DFT results

Compound; Space group; System; Method; Spread of the adsorption energy of H over BEEF-vdW's ensemble [eV]
HfTeSe; P21/m, monoclinic; (001) surface plane, slab: large; the study of adsorption in BEEF-vdW (on RPBE's structures); 0.09